DFT results

r2SCAN+rVV10 gives rhombohedral AgAu₃S₂ in R-3m a heat of formation of -0.1 eV atom⁻¹.